a learned potential, harmonic, on a structure that the potential relaxed and DFT didn't gives NiAs-type AuSn (element: Au) a lowest optical phonon at Γ (negative if imaginary) by a learned potential of 55 cm⁻¹, a highest phonon at Γ without the LO shift by a learned potential of 168 cm⁻¹, a lowest phonon among the waves that double the cell (negative if imaginary) by a learned potential of 31 cm⁻¹, a most imaginary phonon (negative, or 0 if there is none) by a learned potential of 0 cm⁻¹, a top of the phonon spectrum by a learned potential of 183 cm⁻¹ and a mean phonon frequency by a learned potential of 95 cm⁻¹.
a learned potential, harmonic, on a structure that the potential relaxed and DFT didn't predicts that TiSnF₆ (P1) has a lowest optical phonon at Γ (negative if imaginary) by a learned potential of 26 cm⁻¹, a highest phonon at Γ without the LO shift by a learned potential of 674 cm⁻¹, a lowest phonon among the waves that double the cell (negative if imaginary) by a learned potential of 16 cm⁻¹, a most imaginary phonon (negative, or 0 if there is none) by a learned potential of 0 cm⁻¹, a top of the phonon spectrum by a learned potential of 756 cm⁻¹ and a mean phonon frequency by a learned potential of 272 cm⁻¹.
a learned potential, harmonic, on a structure that the potential relaxed and DFT didn't gives AlVO₄ (P3₁21) (element: V) a lowest optical phonon at Γ (negative if imaginary) by a learned potential of 33 cm⁻¹, a highest phonon at Γ without the LO shift by a learned potential of 1042 cm⁻¹, a lowest phonon among the waves that double the cell (negative if imaginary) by a learned potential of 29 cm⁻¹, a most imaginary phonon (negative, or 0 if there is none) by a learned potential of 0 cm⁻¹, a top of the phonon spectrum by a learned potential of 1054 cm⁻¹ and a mean phonon frequency by a learned potential of 456 cm⁻¹.